Within DFT (r2SCAN), La2CuAg3Sn4 (P-4m2, No. 115) is found to have a distance to the convex hull of 44 meV/atom, an atomisation energy per atom of 3.78 eV per atom, an electronic density of states at the Fermi level N(EF) of 0.38 per eV per atom, an unrenormalised electronic heat capacity coefficient of 8.8 mJ/(mol K²), a volumetric mass density of 7.89 g/cm^3 and a ΔEf with SOC of -0.438 eV per atom.
Within DFT (r2SCAN), w-BN is found to have an average linear thermal expansion coefficient at 300 K of 1.621 ×10⁻⁶ K⁻¹, a Grüneisen γ(300 K) of 0.842, a molar heat capacity at constant pressure and 300 K of 16.138 J/(mol K) and an entropy at 298.15 K of 6.522 J/(mol K). Experimentally, BN (P63mc) has a linear thermal expansion coefficient of 2.7 10⁻⁶/K (wurtzite, 296 K) and a heat capacity of 16.51 J/(mol K) (w-BN (wurtzite), 300 K). Experimentally, BN (phase not stated) has a standard entropy of 14.79 J/(mol K) (298 K).
La2MgRh3P4 (P-4m2, No. 115) was studied in DFT (r2SCAN), where its distance to the convex hull equals 49 meV/atom, its atomisation energy per atom equals 5.13 eV per atom, its electronic density of states at the Fermi level N(EF) equals 0.34 per eV per atom, its unrenormalised electronic heat capacity coefficient equals 8.1 mJ/(mol K²) and its volumetric mass density equals 6.89 g/cm^3.
Zr4Ni (I4/mmm, No. 139) was studied in PBEsol+DMFT, where its electronic specific heat coefficient equals 14.105 mJ/(mol K²).
BaZnTiSe4 (P4/nbm, No. 125) was studied in r²SCAN+rVV10, where its Cv(50 K) equals 71.4 J/(mol K), its Cv(100 K) equals 121.1 J/(mol K), its Cv(200 K) equals 154.7 J/(mol K), its Cv(298 K) equals 164.5 J/(mol K), its Cv(600 K) equals 172.2 J/(mol K) and its Cv(1000 K) equals 173.6 J/(mol K).
Within DFT (r2SCAN), Pd2PtZn (P4/mmm) is found to have a distance to the convex hull of 35 meV/atom, an atomisation energy per atom of 4.18 eV per atom, an electronic density of states at the Fermi level N(EF) of 0.50 per eV per atom, an unrenormalised electronic heat capacity coefficient of 4.72 mJ/(mol K²), a volumetric mass density of 13.59 g/cm^3 and a ΔEf with SOC of -0.340 eV per atom.
Within PBEsol+DMFT, SrRu2Sn2 (I4/mmm, No. 139) is found to have an electronic specific heat coefficient of 5.230 mJ/(mol K²).
Within DFT (r2SCAN), Sr2CaAg6 (P6/mmm, No. 191) is found to have a distance to the convex hull of 30 meV/atom, an atomisation energy per atom of 2.80 eV per atom, an electronic density of states at the Fermi level N(EF) of 0.37 per eV per atom, an unrenormalised electronic heat capacity coefficient of 7.74 mJ/(mol K²) and a volumetric mass density of 6.25 g/cm^3.
orthorhombic BaVS3 was studied in PBEsol+DMFT, where its electronic specific heat coefficient equals 26.410 mJ/(mol K²).
Within PBEsol+DMFT, RuIrO4 (Pmn21, No. 31) ((001) biaxial strain, ε = +1.2%) is found to have an electronic specific heat coefficient of 11.484 mJ/(mol K²).
Mg8PdSn2 (Immm, No. 71) was studied in DFT (r2SCAN), where its distance to the convex hull equals 70 meV/atom, its atomisation energy per atom equals 2.44 eV per atom, its electronic density of states at the Fermi level N(EF) equals 0.29 per eV per atom, its unrenormalised electronic heat capacity coefficient equals 7.6 mJ/(mol K²), its volumetric mass density equals 3.77 g/cm^3 and its ΔEf with SOC equals -0.228 eV per atom.
Ag2ZnSnTe2S2 (Fmm2, No. 42) was studied in r²SCAN+rVV10, where its phonon entropy Sph(50 K) equals 70.4 J/(mol K), its phonon entropy Sph(100 K) equals 149.6 J/(mol K), its phonon entropy Sph(200 K) equals 261.6 J/(mol K), its phonon entropy Sph(298 K) equals 336.0 J/(mol K), its phonon entropy Sph(600 K) equals 471.2 J/(mol K) and its phonon entropy Sph(1000 K) equals 572.8 J/(mol K).
Ba2NF (R-3m, No. 166) was studied in DFT (r2SCAN), where its Cv(50 K) equals 42.4 J/(mol K), its Cv(100 K) equals 72.0 J/(mol K), its Cv(200 K) equals 89.6 J/(mol K), its Cv(298 K) equals 94.8 J/(mol K), its Cv(600 K) equals 98.4 J/(mol K) and its Cv(1000 K) equals 99.2 J/(mol K).
Within DFT (r2SCAN), SrAgSn3 (I4mm) is found to have a distance to the convex hull of 42 meV/atom, an atomisation energy per atom of 3.22 eV per atom, an electronic density of states at the Fermi level N(EF) of 0.26 per eV per atom, an unrenormalised electronic heat capacity coefficient of 3.10 mJ/(mol K²), a volumetric mass density of 6.51 g/cm^3 and a ΔEf with SOC of -0.329 eV per atom.
Li8N2Se (I41md, No. 109) was studied in DFT (r2SCAN), where its phonon entropy Sph(50 K) equals 11 J/(mol K), its phonon entropy Sph(100 K) equals 43 J/(mol K), its phonon entropy Sph(200 K) equals 123 J/(mol K), its phonon entropy Sph(298 K) equals 196 J/(mol K), its phonon entropy Sph(600 K) equals 360 J/(mol K) and its phonon entropy Sph(1000 K) equals 494 J/(mol K).
Within DFT-PBEsol, TiSi3O8 (Cmmm, No. 65) is found to have a lowest zone-center optical phonon frequency (negative if imaginary) of 141.8 cm^-1, an average linear thermal expansion coefficient at 300 K of 4.504 ×10⁻⁶ K⁻¹, a Grüneisen γ(300 K) of 1.190, a molar heat capacity at constant pressure and 300 K of 187.2 J/(mol K) and an entropy at 298.15 K of 125.2 J/(mol K).
ZnNiCrO4 (Imma) was studied in r²SCAN+U, where its distance to the convex hull equals 10 meV/atom, its electronic density of states at the Fermi level N(EF) equals 0.45 per eV per atom, its unrenormalised electronic heat capacity coefficient equals 7.42 mJ/(mol K²) and its volumetric mass density equals 5.62 g/cm^3.
Mn6SbO12 (R-3, No. 148) was studied in r²SCAN+U, where its Cv(50 K) equals 38 J/(mol K), its Cv(100 K) equals 131 J/(mol K), its Cv(200 K) equals 283 J/(mol K), its Cv(298 K) equals 363 J/(mol K), its Cv(600 K) equals 441 J/(mol K) and its Cv(1000 K) equals 462 J/(mol K).
Within DFT (r2SCAN), Hf3Ti4Sn2 (C2/m) is found to have a distance to the convex hull of 66 meV/atom, an atomisation energy per atom of 5.16 eV per atom, an electronic density of states at the Fermi level N(EF) of 0.59 per eV per atom, an unrenormalised electronic heat capacity coefficient of 12.60 mJ/(mol K²), a volumetric mass density of 8.99 g/cm^3 and a ΔEf with SOC of -0.234 eV per atom.
Within PBEsol with the coupling to phonons, AlB2-type NbB2 is found to have a γ of 4.06 mJ/(mol K²). When it is measured, the Sommerfeld coefficient is 2.331 mJ/(mol K²).
amorphous indium-germanium-tellurium (15 at.% In, 21 at.% Ge and 64 at.% Te) was studied in r²SCAN+rVV10 (remark: a learned potential made the glass), where its vibrational entropy at 300 K equals 5.75 k_B per atom and its E_ZPE equals 19.3 meV/atom.
Within PBEsol+DMFT, Ta2NbCo2Mo4 (C2/m, No. 12) is found to have an electronic specific heat coefficient of 32.328 mJ/(mol K²).
ThRe4P2 (Cmmm) was studied in DFT (r2SCAN), where its distance to the convex hull equals 0.0 meV/atom, its atomisation energy per atom equals 6.77 eV per atom, its electronic density of states at the Fermi level N(EF) equals 0.27 per eV per atom, its unrenormalised electronic heat capacity coefficient equals 4.55 mJ/(mol K²), its volumetric mass density equals 15.16 g/cm^3 and its ΔEf with SOC equals -0.615 eV per atom.
Within r²SCAN+U, murdochite-type Ni6MnO8 (Fm-3m) is found to have a phonon entropy Sph(50 K) of 8 J/(mol K), a phonon entropy Sph(100 K) of 46 J/(mol K), a phonon entropy Sph(200 K) of 158 J/(mol K), a phonon entropy Sph(298 K) of 261 J/(mol K), a phonon entropy Sph(600 K) of 489 J/(mol K) and a phonon entropy Sph(1000 K) of 672 J/(mol K).
NbVS2 (Pnma, No. 62) was studied in DFT (r2SCAN), where its distance to the convex hull equals 153 meV/atom, its atomisation energy per atom equals 5.34 eV per atom, its electronic density of states at the Fermi level N(EF) equals 0.21 per eV per atom, its unrenormalised electronic heat capacity coefficient equals 2.04 mJ/(mol K²) and its volumetric mass density equals 5.45 g/cm^3.
Within DFT (r2SCAN), La2ScPd4Al3 (P-4m2, No. 115) is found to have a distance to the convex hull of 31 meV/atom, an atomisation energy per atom of 4.77 eV per atom, an electronic density of states at the Fermi level N(EF) of 0.65 per eV per atom, an unrenormalised electronic heat capacity coefficient of 15.4 mJ/(mol K²) and a volumetric mass density of 6.73 g/cm^3.
Y2CrPt3Si4 (P-4m2, No. 115) was studied in DFT (r2SCAN), where its distance to the convex hull equals 0.0 meV/atom, its atomisation energy per atom equals 5.79 eV per atom, its electronic density of states at the Fermi level N(EF) equals 0.29 per eV per atom, its unrenormalised electronic heat capacity coefficient equals 6.7 mJ/(mol K²), its volumetric mass density equals 9.03 g/cm^3 and its ΔEf with SOC equals -1.042 eV per atom.
MnPtZnGa (I-4m2, No. 119) was studied in DFT (r2SCAN), where its distance to the convex hull equals 54 meV/atom, its atomisation energy per atom equals 3.77 eV per atom, its electronic density of states at the Fermi level N(EF) equals 0.29 per eV per atom, its unrenormalised electronic heat capacity coefficient equals 2.72 mJ/(mol K²), its volumetric mass density equals 11.14 g/cm^3 and its ΔEf with SOC equals -0.453 eV per atom.
Sr3BiO6 (P21/c, No. 14) was studied in DFT (r2SCAN), where its distance to the convex hull equals 81 meV/atom, its atomisation energy per atom equals 4.66 eV per atom, its electronic density of states at the Fermi level N(EF) equals 0.38 per eV per atom, its unrenormalised electronic heat capacity coefficient equals 9.0 mJ/(mol K²), its volumetric mass density equals 5.86 g/cm^3 and its ΔEf with SOC equals -2.143 eV per atom.
V3Cr8Al (P3m1, No. 156) was studied in DFT (r2SCAN), where its distance to the convex hull equals 290 meV/atom, its atomisation energy per atom equals 3.59 eV per atom, its electronic density of states at the Fermi level N(EF) equals 0.61 per eV per atom, its unrenormalised electronic heat capacity coefficient equals 17.2 mJ/(mol K²) and its volumetric mass density equals 6.66 g/cm^3.
Sc3AuC (Imma, No. 74) was studied in DFT (r2SCAN), where its distance to the convex hull equals 0.0 meV/atom, its atomisation energy per atom equals 5.38 eV per atom, its electronic density of states at the Fermi level N(EF) equals 0.78 per eV per atom, its unrenormalised electronic heat capacity coefficient equals 9.20 mJ/(mol K²), its volumetric mass density equals 6.39 g/cm^3 and its ΔEf with SOC equals -0.785 eV per atom.
LiHoGe (P-62m, No. 189) was studied in DFT (r2SCAN), where its phonon entropy Sph(50 K) equals 10.5 J/(mol K), its phonon entropy Sph(100 K) equals 32.7 J/(mol K), its phonon entropy Sph(200 K) equals 68.7 J/(mol K), its phonon entropy Sph(298 K) equals 94.5 J/(mol K), its phonon entropy Sph(600 K) equals 144.0 J/(mol K) and its phonon entropy Sph(1000 K) equals 181.8 J/(mol K).